[DFT (PBEsol)] Sc2AgGa3 (space group P3m1): unit cell volume = 107.3 Å³, number of formula units Z = 1, volume per atom = 17.88 Å³
[DFT (PBEsol)] Hf2V2SiGe (space group I4mm): unit cell volume = 191.2 Å³, number of formula units Z = 2
[PET-OMAD-S (machine-learned potential)] Cd2GeSiAs4 (space group I-4): unit cell volume (16 atoms) = 390.0 Å³
[DFT (r2SCAN)] CaC2-type barium dioxide: unit cell volume = 99.52 Å³, number of formula units Z = 2
[r2SCAN+D3(BJ)] NaGaSe2 (space group I-42d): unit cell volume (Z = 4) = 412.0 Å³, volume per atom = 25.75 Å³
[MACE-MPA-0 (machine-learned potential)] MoSi2-type Ti2Zn (remark: doubtful: it relaxed to a cell whose proportions differ from the given one's by over 8%): unit cell volume = 97.00 Å³, number of formula units Z = 2, volume per atom = 16.17 Å³
[BLYP] CsInCl3 (space group I4/m): unit cell volume = 3721 Å³, number of formula units Z = 20, volume per atom = 37.21 Å³
[MACE-MPA-0 (machine-learned potential)] Sr2Cu3S2O3 (space group Imm2): unit cell volume = 321.2 Å³, number of atoms in the cell = 20, volume per atom = 16.06 Å³
[DFT (PBEsol)] Y4Ru3In (space group P4/mmm): unit cell volume (8 atoms) = 163.9 Å³
[AM05] CaLa2MnO6 (space group R-3): unit cell volume (hexagonal axes, 30 atoms) = 385.8 Å³, volume per atom = 12.86 Å³
[DFT (r2SCAN)] Sr2PbZrO6 (space group Fm-3m): unit cell volume (40 atoms) = 587.6 Å³
[HSE03] LaCuAuAg (space group R3m): unit cell volume (hexagonal axes) = 265.2 Å³, number of formula units Z = 3
[r2SCAN+rVV10] Rb2SiS4 (space group C2/m): unit cell volume = 784.0 Å³, number of formula units Z = 4
[hybrid DFT (HSE06)] Ca2Cu2HfS5 (space group C2/m): unit cell volume (Z = 2) = 391.4 Å³
[r2SCAN+D4] NH4Se2Br3 (space group C2): unit cell volume (20 atoms) = 473.0 Å³, volume per atom = 23.65 Å³
[MACE-MPA-0+D3(BJ) (machine-learned potential)] LiTlO (space group C2/m): unit cell volume (12 atoms) = 192.6 Å³
[PBEsol+D3(BJ)] rhombohedral Bi2Se3 (space group R-3m): unit cell volume (hexagonal axes, Z = 3) = 411.1 Å³
[PET-OMat-S (machine-learned potential)] IrCuAl3 (space group P3m1): unit cell volume (Z = 1) = 77.73 Å³
[PET-MAD-S 1.6 (machine-learned potential)] AlGa3P3Sb (space group P3m1): unit cell volume (8 atoms) = 178.4 Å³
[DFT (r2SCAN)] Eu2Cr5O10 (space group P-1): unit cell volume = 208.9 Å³, number of formula units Z = 1
[PET-OMAD-S+D3(BJ) (machine-learned potential)] CsKS (space group F-43m): unit cell volume = 435.5 Å³, number of formula units Z = 4, volume per atom = 36.29 Å³
[r2SCAN+rVV10] Pt3Bi4Te2 (space group P21): unit cell volume = 903.2 Å³, number of formula units Z = 4, volume per atom = 25.09 Å³
[DFT (r2SCAN)] CuAu5Zn4 (space group P4/mmm): unit cell volume (Z = 1) = 153.7 Å³
[DFT (r2SCAN)] SrNiSi (space group P213): unit cell volume (Z = 4) = 248.3 Å³, volume per atom = 20.69 Å³